{"compound": "orthorhombic silver tantalate", "space_group": "Cmcm", "method": "DFT-r2SCAN", "mean Bader effective charge Q_B of Ag [e]": 0.72, "mean Bader effective charge Q_B of Ta [e]": 3.06, "mean Bader effective charge Q_B of O [e]": -1.26}
{"compound": "monoclinic C7H7NO6Zn", "space_group": "C2/c", "method": "r²SCAN+rVV10", "mean Bader effective charge Q_B of N [e]": -1.32, "mean Bader effective charge Q_B of H [e]": 0.43, "mean Bader effective charge Q_B of Zn [e]": 1.40, "mean Bader effective charge Q_B of C [e]": 0.64, "mean Bader effective charge Q_B of O [e]": -1.26}
{"compound": "trigonal Cs3NaBe2H8", "space_group": "P-3m1", "method": "DFT-r2SCAN", "mean Bader effective charge Q_B of Cs [e]": 0.80, "mean Bader effective charge Q_B of Na [e]": 0.85, "mean Bader effective charge Q_B of Be [e]": 1.62, "mean Bader effective charge Q_B of H [e]": -0.81}
{"compound": "trigonal RbNaPbCl6", "space_group": "P312", "method": "r²SCAN+rVV10", "mean Bader effective charge Q_B of Rb [e]": 0.89, "mean Bader effective charge Q_B of Na [e]": 0.88, "mean Bader effective charge Q_B of Pb [e]": 1.79, "mean Bader effective charge Q_B of Cl [e]": -0.59}
{"compound": "Y2PdSe", "space_group": "Cmcm", "method": "DFT-r2SCAN", "mean Bader effective charge Q_B of Y [e]": 1.70, "mean Bader effective charge Q_B of Pd [e]": -1.80, "mean Bader effective charge Q_B of Se [e]": -1.60}
{"compound": "SrRuAl11", "space_group": "C2/m", "method": "DFT-r2SCAN", "mean Bader effective charge Q_B of Sr [e]": 1.25, "mean Bader effective charge Q_B of Ru [e]": -4.26, "mean Bader effective charge Q_B of Al [e]": 0.27}
{"compound": "triclinic ScPSe3S", "space_group": "P-1", "method": "r²SCAN+rVV10", "mean Bader effective charge Q_B of Sc [e]": 1.80, "mean Bader effective charge Q_B of P [e]": 0.83, "mean Bader effective charge Q_B of Se [e]": -0.60, "mean Bader effective charge Q_B of S [e]": -0.84}
{"compound": "ZrNb2N", "space_group": "P4/nmm", "method": "DFT-r2SCAN", "mean Bader effective charge Q_B of Zr [e]": 1.79, "mean Bader effective charge Q_B of Nb [e]": 0.06, "mean Bader effective charge Q_B of N [e]": -1.92}
{"compound": "monoclinic Sm2Ta2O7Cl2", "space_group": "C2/m", "method": "DFT-r2SCAN", "mean Bader effective charge Q_B of Sm [e]": 2.22, "mean Bader effective charge Q_B of Ta [e]": 3.03, "mean Bader effective charge Q_B of O [e]": -1.29, "mean Bader effective charge Q_B of Cl [e]": -0.75}
{"compound": "orthorhombic BaPdTlPb", "space_group": "Cmc21", "method": "DFT-r2SCAN", "mean Bader effective charge Q_B of Ba [e]": 1.26, "mean Bader effective charge Q_B of Pd [e]": -0.70, "mean Bader effective charge Q_B of Tl [e]": -0.27, "mean Bader effective charge Q_B of Pb [e]": -0.28}
{"compound": "monoclinic C5H5BrN2", "space_group": "P21/c", "method": "r²SCAN+rVV10", "mean Bader effective charge Q_B of C [e]": 0.31, "mean Bader effective charge Q_B of H [e]": 0.23, "mean Bader effective charge Q_B of N [e]": -1.31, "mean Bader effective charge Q_B of Br [e]": -0.10}
{"compound": "TbPdAs", "space_group": "Pnma", "method": "DFT-r2SCAN", "mean Bader effective charge Q_B of Tb [e]": 1.62, "mean Bader effective charge Q_B of Pd [e]": -0.54, "mean Bader effective charge Q_B of As [e]": -1.08}
{"compound": "trigonal Pm6NiSi2S14", "space_group": "P3", "method": "DFT-r2SCAN", "mean Bader effective charge Q_B of Pm [e]": 1.98, "mean Bader effective charge Q_B of Ni [e]": 0.84, "mean Bader effective charge Q_B of Si [e]": 2.72, "mean Bader effective charge Q_B of S [e]": -1.30}
{"compound": "monoclinic C12H14CuO7P2", "space_group": "C2/c", "method": "r²SCAN+rVV10", "mean Bader effective charge Q_B of Cu [e]": 1.34, "mean Bader effective charge Q_B of H [e]": 0.24, "mean Bader effective charge Q_B of C [e]": -0.15, "mean Bader effective charge Q_B of P [e]": 3.69, "mean Bader effective charge Q_B of O [e]": -1.46}
{"compound": "rhombohedral Sc4Pt3Sn", "space_group": "R-3m", "method": "DFT-r2SCAN", "mean Bader effective charge Q_B of Sc [e]": 1.61, "mean Bader effective charge Q_B of Pt [e]": -1.90, "mean Bader effective charge Q_B of Sn [e]": -0.73}
{"compound": "ZrOs2", "space_group": "P63/mmc", "method": "DFT-r2SCAN", "mean Bader effective charge Q_B of Zr [e]": 1.68, "mean Bader effective charge Q_B of Os [e]": -0.84}